Calculated properties

Calculations on NiY2GeO6 (space group R-3) with r²SCAN+rVV10 yield an electron effective mass of 1.96 m_0.